DFT results

## chromium rhodium titanium oxide CrRhTiO6 (P4_2nm)
r2SCAN+U results
local magnetic moment on Cr: 1.96 Bohr magnetons
local magnetic moment on Rh: -0.54 Bohr magnetons
local magnetic moment on Ti: 0.06 Bohr magnetons

## hexagonal La2O3 (P-3m1), N incorporated on the O sublattice paired with the H interstitial
HSE results
remark: the host may rearrange around N_O–H_i(+2); the host may rearrange around N_O(+1)
complex binding energy for (N_O–H_i)^{••} formed from N_O^{•} + H_i^{•} (positive means attraction): 0.52 eV

## Al2WO6 (P-31m), at 300 K
r²SCAN results
cutoff frequency for 50% of the phonon heat transport: 111 cm^-1
cutoff frequency for 90% of the phonon heat transport: 358 cm^-1

## ordered Sn0.4Si0.6 (Cm)
r2SCAN+SOC results
remark: doubtful: the average over energy may be far from the value at the Fermi level itself, and can even change the other way
DOS near E_F (about ±0.4 eV): 0.064 states/eV per atom

## Ni2FeV3(PO4)6 (P1)
r2SCAN+U shifted to the HSE06 gap results
calculated optical absorption onset relative to E_g: 0.00 eV
E_onset (direct absorption, α = 10/μm): 1.74 eV
direct absorption coefficient at 589 nm: 0.61 per μm
ideal solar cell efficiency for a 0.5 μm thick absorber with direct absorption only: 17.2 %

## TiW (Amm2)
PBEsol with spin–orbit coupling results
highest phonon energy ħω_max: 36 meV

## Sc3Sb2S (Immm), on the lattice of Sc3As2S
optB88-vdW results
DOS near E_F (about ±0.2 eV): 0.347 states/eV per atom

## NpO2(IO3) (Pna2_1)
r2SCAN shifted to the HSE06 gap results
static refractive index n(0): 1.90
electronic dielectric constant: 3.61
n(589 nm): 1.94
birefringence in the long-wavelength limit: 0.134
Δn at 589 nm: 0.143
constringence: 35

## MgCdTe2 (Pmn21), Te on Cd's site, in the growth that favours it most
r2SCAN+rVV10 with HSE06 band edges results
formation energy (charge +2, Fermi level at VBM): 0.76 eV
formation energy (charge +1, Fermi level at VBM): 0.99 eV
formation energy (charge 0, Fermi level at VBM): 1.58 eV
formation energy (charge -1, Fermi level at VBM): 3.16 eV
formation energy (charge -2, Fermi level at VBM): 4.53 eV

## Y2RhZn intermetallic (Amm2)
r²SCAN results
rhodium electric field gradient (V_zz): 4.86 ×10²¹ V/m²
EFG asymmetry parameter η at the Rh site: 0.80
zinc electric field gradient (V_zz): 4.46 ×10²¹ V/m²
EFG asymmetry parameter η at the Zn site: 0.75
absolute value of the nuclear quadrupole coupling constant of zinc: 13.2 MHz
highest Zn NQR frequency: 3.62 MHz

## radium copper scandium oxide Ra4Cu2Sc2O9 (Fmmm)
r²SCAN results
Curie-Weiss temperature θ_CW: -335 K

## barium hafnium tin oxide Ba3HfSn2O9 (P-3m1)
r²SCAN results
mean energy of the longitudinal polar phonons: 62 meV